{"compound": "tetragonal Ag2CdSiSe4", "space_group": "I-42m", "method": "r2SCAN+rVV10", "shortest Si–Se bond length [Å]": 2.29, "shortest Ag–Se bond length [Å]": 2.62, "shortest Cd–Se bond length [Å]": 2.67}